Calculated properties

Ba₄Bi₃Lu₃O₁₈Sr₂ (space group Cm, No. 8) / r2SCAN meta-GGA / density: 7.88 g/cm³ / energy above competing phases: 11 meV/atom / cohesive energy: 5.42 eV/atom
Mg-Pd compound MgPd₂ (space group Fd-3m, No. 227) / r2SCAN meta-GGA / density: 7.780 g/cm³ / mean distance to the nearest neighbour: 2.766 Å / lattice constant a: 7.398 Å / mean distance from the Pd site to its 6 nearest neighbours: 2.616 Å
Al₂CuGa₂Sb₃Te₂ (space group I-4m2, No. 119) / r2SCAN meta-GGA / density: 5.13 g/cm³ / energy above competing phases: 15 meV/atom / cohesive energy: 3.20 eV/atom
Co-Zn-Al compound Co₄ZnAl₃ (space group Im-3m, No. 229) / r2SCAN meta-GGA / density: 7.03 g/cm³ / energy above competing phases: 50 meV/atom / cohesive energy: 4.26 eV/atom / states at Fermi level: 0.25 per eV per atom